Computed values

CsLaCoCl₆ (#5)
functional: r2SCAN+U+rVV10
depth of the opposite-spin VBM below the overall VBM: 0.07 eV
opposite-spin conduction band edge above the CBM: 1.26 eV

ZnScAlS4 (Imma)
functional: r2SCAN meta-GGA
formation energy from the elements: -1.5 eV per atom

Ta₂RuPdSn₂ (#122)
functional: r2SCAN meta-GGA
in-plane (ab) electron effective mass: 0.76 m₀
effective electron mass in the c direction: 1.4 m₀

MoRh₅ (#65)
functional: r2SCAN meta-GGA
stiffness matrix element C44: 189 GPa
stiffness matrix element C55: 207 GPa
stiffness matrix element C66: 185 GPa

Ca₄P₆N₁₂S (#217), conduction electrons
functional: r2SCAN+SOC
S (300 K, doping 1e+18 cm⁻³): -414 uV/K
S (300 K, doping 1e+19 cm⁻³): -222 uV/K
S (300 K, doping 1e+20 cm⁻³): -76 uV/K
S (300 K, doping 1e+21 cm⁻³): -48 uV/K

NaRbS (#131)
functional: PET-OMAD-S (machine-learned potential)
frequency of the lowest Γ-point optical mode (negative values denote imaginary frequencies): -37.23 cm^-1

CdAs2 (Pna21), at 300 K
functional: r2SCAN+rVV10
upper cut-off frequency enclosing 50% of the integrated spectral thermal conductivity κ(ω) for 100 nm grains: 37 cm^-1
upper cut-off frequency enclosing 90% of the integrated spectral thermal conductivity κ(ω) for 100 nm grains: 100 cm^-1

Ca3La2Ag3InF18 (P3)
functional: PBE0
net magnetic moment μ: 0.0 μB/atom

ordered Sr₁.₅Ca₀.₅SO (#123)
functional: SG4
hole effective mass mh* harmonically averaged over directions: 0.757 m₀
isotropic shear modulus μ (Hill approximation): 43.32 GPa
Young's modulus (Voigt–Reuss–Hill average): 106.2 GPa
maximum zone-centre phonon frequency ω_max of the modelled cell: 324.4 cm^-1
ν_VRH: 0.226
polycrystalline longitudinal sound velocity: 5.660 km/s

Sr₂MnSnO₆ (#225)
functional: r2SCANh
theoretical smallest valence-to-conduction band separation at the same k-point: 2.17 eV
crystallographic density Dx: 6.17 g/cm^3
energy above the convex hull of competing phases: 40 meV/atom

half-Heusler LiAlGe
functional: r2SCAN meta-GGA
vibrational free energy at 50 K: 47 meV/atom
vibrational free energy at 100 K: 45 meV/atom
vibrational free energy at 200 K: 34 meV/atom
vibrational free energy at 298 K: 14 meV/atom
vibrational free energy at 600 K: -89 meV/atom
vibrational free energy at 1000 K: -282 meV/atom

Y₈GeSe₃S₃ (#166)
functional: r2SCAN meta-GGA
L*: 65
color coordinate a*: 4
CIE b*: 11
C* (CIELAB color): 11

wurtzite zinc(II) oxide, holes
functional: HSE06+SOC
S (900 K, doping 1e+19 cm⁻³): 600 uV/K
S (900 K, doping 1e+20 cm⁻³): 402 uV/K

SrMg₂Au₂In (#164)
functional: r2SCAN meta-GGA
density of electronic states at εF: 0.36 per eV per atom

Ca₂Zn₃In (#8)
functional: r2SCAN meta-GGA
principal EFG component Vzz at the In site: 7.30 ×10²¹ V/m²
In-site field-gradient asymmetry parameter: 0.19
abs(CQ) for In: 136 MHz
highest NQR transition frequency for In: 22.6 MHz

KCa₄(BO₃)₃ (#40)
functional: r2SCAN meta-GGA
remark: signs depend on the cell's orientation
piezoelectric coefficient d15: -6.4 pC/N
piezoelectric coefficient d24: -2.0 pC/N
piezoelectric coefficient d31: -0.7 pC/N
piezoelectric coefficient d32: 0.0 pC/N
piezoelectric coefficient d33: 0.1 pC/N

InAl₂C (#194)
functional: optB88-vdW
volume per atom: 15 Å3/atom

beryllium diphosphide (#15)
functional: r2SCAN meta-GGA
root mean square displacement (RMSD) of beryllium atoms along a single axis at 0 K: 6.4 pm
root mean square displacement (RMSD) of beryllium atoms along a single axis at 300 K: 8.2 pm
root mean square displacement (RMSD) of phosphorus atoms along a single axis at 0 K: 4.6 pm
root mean square displacement (RMSD) of phosphorus atoms along a single axis at 300 K: 7.0 pm

Co₄Ni₁₅Ir (#123)
functional: r2SCAN meta-GGA
mean Co Bader volume: 10.4 Å^3
mean Ni Bader volume: 10.6 Å^3
mean Ir Bader volume: 16.0 Å^3

beta-lead(II) fluoride
functional: HSE06 hybrid DFT
Debye temperature (ΘD): 231 K
lab value: Debye temperature = 218 K (β)

La2Al3Si4 (Cmce)
functional: r2SCAN meta-GGA
remark: metallic, and in good metals electrons carry most of the heat
Pugh ratio (K/G): 1.55
speed of longitudinal sound waves: 5.79 km/s
transverse sound velocity: 3.41 km/s
average acoustic velocity: 3.78 km/s
Debye temperature (ΘD): 416 K
theoretical minimum κL: 0.96 W/m-K

HoAl₃ (#221), conduction electrons
functional: r2SCAN+SOC
remark: The undoped crystal's own electrons and holes change the coefficient by 10 μV/K or more up to 10²¹ per cm³ at 300 K, up to 10²¹ at 600 K and up to 10²¹ at 900 K, and the second set's often at heavier doping and lower temperature too. Those values hang on the overlap, and on giving electrons and holes the same relaxation time. r2SCAN can close a real gap. In the DFT code and without spin-orbit coupling, HSE06 gives these bands no gap
S (600 K, doping 1e+18 cm⁻³): 0 uV/K
S (600 K, doping 1e+19 cm⁻³): 0 uV/K
S (600 K, doping 1e+20 cm⁻³): 0 uV/K
S (600 K, doping 1e+21 cm⁻³): 0 uV/K

discandium carbide (#227)
functional: r2SCAN meta-GGA
interstitial electron count per f.u.: 0.62

ordered ZrIn₀.₅Al₀.₅ (#123)
functional: DFT (PBEsol)
B0: 107 GPa